TiRuIrAl in F-43m by LDA → lowest optical phonon frequency at Γ (imaginary shown as negative) 219.3 1/cm
Cs2HgO2 in I4/mmm by GGA-PBEsol → lowest optical phonon frequency at Γ (imaginary shown as negative) 47.34 1/cm, direction-averaged lattice contribution to the thermal conductivity at 300 K 1.111 W/(m·K), κ_L (⊥ c, 300 K) 0.882 W/(m·K), mean phonon thermal conductivity κ_ph at 300 K, excluding phonon-isotope scattering 1.112 W/(m·K)
Cu3Au-type HfIr3, +1.2% (001) biaxial strain by r²SCAN → lowest optical phonon frequency at Γ (imaginary shown as negative) 126.4 1/cm
SrCAs2 in R-3m by rev-vdW-DF2 → lowest optical phonon frequency at Γ (imaginary shown as negative) 72.04 1/cm
AlB2N2P in I-4m2 by GGA-PBEsol → lowest optical phonon frequency at Γ (imaginary shown as negative) 278.2 1/cm
delafossite CuAlO2 in R-3m by GGA-PBEsol → lowest optical phonon frequency at Γ (imaginary shown as negative) 151.7 1/cm, direction-averaged lattice contribution to the thermal conductivity at 300 K 61.96 W/(m·K), κ_L (⊥ c, 300 K) 56.03 W/(m·K), κ_L along the c axis at 300 K 73.83 W/(m·K), mean phonon thermal conductivity κ_ph at 300 K, excluding phonon-isotope scattering 62.82 W/(m·K) [measured: thermal conductivity = 3.5 W/(m K) (delafossite, 298 K), thermal conductivity = 3.5 W/(m K) (delafossite, 298 K, bulk material)]
LiHgAs in F-43m by GGA-PBEsol → lowest optical phonon frequency at Γ (imaginary shown as negative) 117.3 1/cm
AlB2-type LuB2 by r²SCAN → lowest optical phonon frequency at Γ (imaginary shown as negative) 344.6 1/cm